First-principles data

When La₂Rh₃Si₅ [Ibam, #72] is calculated with r²SCAN, the u_rms(La) along a at 298 K is 0.069 Å, the La rms displacement from equilibrium along b, ⟨u_b²⟩^(1/2), at 298 K is 0.068 Å, the square root of the c-axis mean-square displacement (MSD) of La at 298 K is 0.072 Å, the u_rms(Rh) along a at 298 K is 0.071 Å, the Rh rms displacement from equilibrium along b, ⟨u_b²⟩^(1/2), at 298 K is 0.069 Å and the square root of the c-axis mean-square displacement (MSD) of Rh at 298 K is 0.079 Å.
We ran DFT-LDA on HgZn₃S₄ [Cm, #8] (pressure: 1.5 GPa) and found that its volume per atom is 19.9 A^3/atom.
When LaPtIn₂ [Cmcm, #63] is calculated with r²SCAN, the In 5s PDOS per atom integrated over occupied states is 1.1, the band center ε_5s − EF of occupied In states is -5.92 eV, the In 5p PDOS per atom integrated over occupied states is 2.1 and the band center ε_5p − EF of occupied In states is -2.73 eV.
We ran GGA-PBEsol on Ta₆GeSb [Pm-3, #200] and found that its volume per atom is 17.4 A^3/atom.